Simulation summary

formula  space group  theory  remark  result
MnGa2S2O2  C2  PBEsol  not the ground state  volume of the conventional unit cell 233.7 Å³; number of formula units Z 2
ScSF  P4/nmm  PBEsol  -  volume of the conventional unit cell 80.18 Å³; number of formula units Z 2
Mg3BiSb5  R3m  r2SCAN+rVV10  -  volume of the conventional unit cell (hexagonal axes, Z = 3) 840.8 Å³; volume per atom 31.14 Å³
SrYNO  P4/mmm  HSE06  -  volume of the conventional unit cell 63.12 Å³; number of atoms in the cell 4
MgCd2ZnSe4  Pmm2  vdW-DF-cx  -  volume of the conventional unit cell (8 atoms) 210.8 Å³
scheelite-type YVO4  -  PBEsol  -  volume of the conventional unit cell (24 atoms) 279.1 Å³
KCo2Te2  Cmmm  r²SCAN  -  volume of the conventional unit cell (Z = 4) 505.6 Å³; volume per atom 25.28 Å³
CaPdAs  P-6m2  AM05  -  volume of the conventional unit cell (Z = 1) 61.68 Å³; volume per atom 20.56 Å³
Zr5C2N3  P-6m2  LAK  -  volume of the conventional unit cell 131.6 Å³; number of formula units Z 1
InBN2  P3m1  PBEsol  -  volume of the conventional unit cell (4 atoms) 41.32 Å³; volume per atom 10.33 Å³
BaTaTe3  P6_3/mmc  PBEsol  -  volume of the conventional unit cell (Z = 2) 308.5 Å³
Ti2NbCo4Ge4  Immm  MACE-MPA-0 (machine-learned potential)  -  volume of the conventional unit cell 304.8 Å³; number of formula units Z 2
HfNbCN  P3m1  LDA  -  volume of the conventional unit cell 44.04 Å³; number of formula units Z 1
GaAl4As3Sb2  R3m  PBEsol  -  volume of the conventional unit cell (hexagonal axes) 761.3 Å³; number of atoms in the cell 30; volume per atom 25.38 Å³
Au3In3S3TeSe2  Cm  PBEsol  -  volume of the conventional unit cell 642.1 Å³; number of atoms in the cell 24
Mn2Fe4SiGe  P4/mmm  PBEsol  -  volume of the conventional unit cell 86.28 Å³; number of formula units Z 1
MgHf2Pd3  P4/mmm  PBEsol  -  volume of the conventional unit cell (Z = 1) 103.1 Å³
SrCaPd2P2  Pmm2  MACE-MPA-0 (machine-learned potential)  -  volume of the conventional unit cell 126.7 Å³; number of formula units Z 1
AgNiIn2Bi2  F222  PET-OMat-S (machine-learned potential)  -  volume of the conventional unit cell (Z = 4) 558.0 Å³
NbAu2Co  P4/mmm  LDA  -  volume of the conventional unit cell 60.28 Å³; number of formula units Z 1; volume per atom 15.07 Å³
NbSbO5  P4/n  r²SCAN  -  volume of the conventional unit cell (Z = 2) 189.0 Å³
LaAuSi  P-6m2  r²SCAN  -  volume of the conventional unit cell (3 atoms) 70.23 Å³; volume per atom 23.41 Å³
K2InGaS4  Pc  r²SCAN  -  volume of the conventional unit cell 434.9 Å³; number of formula units Z 2
LuFeO3  R3c  r2SCAN+U  -  volume of the conventional unit cell (hexagonal axes, 30 atoms) 346.8 Å³
LuAsTe  Cmcm  PBE  -  volume of the conventional unit cell 354.1 Å³; number of atoms in the cell 12
ScB12  Fm-3m  PBE  -  volume of the conventional unit cell (Z = 4) 406.6 Å³; volume per atom 7.820 Å³
Cd5ZnSe3Te3  Cm  Stillinger-Weber (force field)  -  volume of the conventional unit cell (Z = 2) 714.7 Å³; volume per atom 29.78 Å³
CrOCl  Pmmn  vdW-DF-C09  -  volume of the conventional unit cell (Z = 2) 92.32 Å³
MoSn2Se6  R-3  LDA  -  volume of the conventional unit cell (hexagonal axes, 27 atoms) 637.4 Å³
AgMg(SeO3)2  C2/m  r²SCAN  -  volume of the conventional unit cell (20 atoms) 292.6 Å³
La2NiOsO6  R-3  r²SCAN  -  volume of the conventional unit cell (hexagonal axes, Z = 3) 367.8 Å³; volume per atom 12.26 Å³
Cu2InAlSe2S2  P1  HISS  -  volume of the conventional unit cell 171.3 Å³; number of atoms in the cell 8; volume per atom 21.41 Å³